First-principles data

Task: estimate the PBEsol result for Zr2Mo2C3As in P63/mmc (rich: C).
Answer: surface energy of the lowest termination of the easiest face at the C-rich limit 0.96 J/m² and work function of the lowest termination of the easiest face at the C-rich limit 5.28 eV